Simulation summary

Cd5TeS4 in No. 82 | DFT-HSE06 | total magnetic moment per formula unit: 0.00 μB